First-principles data

Within r²SCAN and r²SCAN+rVV10, BaZnGeSe4 (space group Ama2, orthorhombic) (remark: signs depend on the cell's orientation) is found to have an electro-optic coefficient r42 of 4.12 pm/V, an electro-optic coefficient r51 of -4.05 pm/V, an electro-optic coefficient r23 of 4.02 pm/V, an electro-optic coefficient r13 of -3.93 pm/V and an electro-optic coefficient r33 of 0.24 pm/V.

tetragonal LiNH2 was studied in r²SCAN (remark: signs depend on the cell's orientation), where its electro-optic coefficient r63 equals 0.80 pm/V, its electro-optic coefficient r41 equals 0.36 pm/V, its electro-optic coefficient r51 equals -0.25 pm/V and its electro-optic coefficient r13 equals 0.23 pm/V.

Ba4Sb2O (space group I4mm) was studied in r²SCAN and r²SCAN+rVV10 (remark: signs depend on the cell's orientation), where its electro-optic coefficient r33 equals -5.36 pm/V, its electro-optic coefficient r51 equals 4.22 pm/V and its electro-optic coefficient r13 equals 2.83 pm/V.